DFT results

Calculations on usovite-type Ba2CaF14Fe2Mn with r2SCAN+U yield a splitting between the top valence band and the next same-spin band of 0.00 eV and an E_VBM − E_VBM(opposite spin) of 2.14 eV.

With r2SCAN+rVV10, we obtain for At3CsV (space group P63/mmc) a splitting between the top valence band and the next same-spin band of 0.00 eV.